DFT results

When the (10$\bar{1}$0) facet of AuNiGe$_2$ [P$\bar{3}$m1] (ISPIN = 1) is calculated with r2SCAN, the surface energy is 0.98 J/m2.